compound  symmetry  case  theory  result
Pd2TeSeO6  Cm  +2% uniaxial strain along [010]  GW (G₀W₀@HSE06)  calculated smallest direct gap 3.129 eV
GaAl2P2As  P3m1  [11-20] axis strained by +2%, remaining dimensions unchanged  HSE06 hybrid DFT  calculated smallest direct gap 2.316 eV
Pt3Sn2SeS9  Cm  two-dimensional (2D) nanosheet, 2 ML  rev-vdW-DF2  calculated smallest direct gap 1.120 eV
BiF3  P6_3/mmc  at 5 GPa  HSE06 hybrid DFT  calculated smallest direct gap 6.944 eV; median energy of the optical transitions 9.751 eV